Calculated properties

hexagonal InN(101̄0)/cubic BAs(111)B by r2SCAN+rVV10 -> ideal work of separation 2.98 J m-2, minimum distance across the interface d_min 1.47 angstrom, dipole potential step across the interface -0.687 eV